First-principles data

- CoPt15Zn4 [P4/mmm]: DFT (r2SCAN) states at Fermi level with spin-orbit coupling 0.90 per eV per atom, cohesive energy with spin-orbit coupling 4.68 eV/atom
- SrCa3Sn12 [P4/mmm]: DFT (r2SCAN) states at Fermi level with spin-orbit coupling 0.26 per eV per atom
- Ge$_2$Pt$_7$Zr [I4/mmm]: DFT (r2SCAN) states at Fermi level with spin-orbit coupling 0.26 per eV per atom
- AuFePd [Cmcm]: DFT (r2SCAN) states at Fermi level with spin-orbit coupling 0.65 per eV per atom
- Au$_4$InZn$_2$ [R$\bar{3}$m]: DFT (r2SCAN) states at Fermi level with spin-orbit coupling 0.26 per eV per atom
- Sr2NiAgSn4 [Amm2]: DFT (r2SCAN) states at Fermi level with spin-orbit coupling 0.40 per eV per atom
- Au$_3$La$_3$Zn$_8$ [Immm]: DFT (r2SCAN) states at Fermi level with spin-orbit coupling 0.50 per eV per atom
- CsHg2F7 [Cmmm]: r²SCAN+rVV10 states at Fermi level with spin-orbit coupling 0.28 per eV per atom
- InPtZn$_2$ [P6$_3$/mmc]: DFT (r2SCAN) states at Fermi level with spin-orbit coupling 0.23 per eV per atom
- Mn$_2$Ta [P6$_3$/mmc]: DFT (r2SCAN) states at Fermi level with spin-orbit coupling 0.78 per eV per atom, cohesive energy with spin-orbit coupling 4.76 eV/atom
- La$_2$N$_2$Sb$_3$Y$_4$ [I4/mmm]: r²SCAN+rVV10 states at Fermi level with spin-orbit coupling 0.52 per eV per atom
- AgAu$_2$Ca$_2$In$_3$Y [Amm2]: DFT (r2SCAN) states at Fermi level with spin-orbit coupling 0.57 per eV per atom
- InTa$_7$ [Cmmm]: DFT (r2SCAN) states at Fermi level with spin-orbit coupling 0.75 per eV per atom
- HfNa$_3$Ni$_2$O$_6$ [C2/m]: r²SCAN+U states at Fermi level with spin-orbit coupling 0.17 per eV per atom
- GaThZn$_3$ [I4mm]: DFT (r2SCAN) states at Fermi level with spin-orbit coupling 0.30 per eV per atom
- Mg5Au2 [C2/c]: DFT (r2SCAN) states at Fermi level with spin-orbit coupling 0.31 per eV per atom
- Au$_6$BaGe [R$\bar{3}$m]: DFT (r2SCAN) states at Fermi level with spin-orbit coupling 0.36 per eV per atom
- W4Cr [I4/m]: DFT (r2SCAN) states at Fermi level with spin-orbit coupling 0.43 per eV per atom, cohesive energy with spin-orbit coupling 6.67 eV/atom
- Au$_5$CaPd$_6$ [Immm]: DFT (r2SCAN) states at Fermi level with spin-orbit coupling 0.34 per eV per atom
- AcCH [C2/m]: DFT (r2SCAN) states at Fermi level with spin-orbit coupling 0.30 per eV per atom
- LaPd2BiSb [P4/nmm]: DFT (r2SCAN) states at Fermi level with spin-orbit coupling 0.49 per eV per atom
- ordered ScIrGa$_{0.5}$Al$_{1.5}$ [Cm]: DFT (r2SCAN) states at Fermi level with spin-orbit coupling 0.54 per eV per atom
- IrPdS$_4$V [Imma]: DFT (r2SCAN) states at Fermi level with spin-orbit coupling 0.53 per eV per atom
- Au$_2$GaLa$_5$ [I4/mcm]: DFT (r2SCAN) states at Fermi level with spin-orbit coupling 0.95 per eV per atom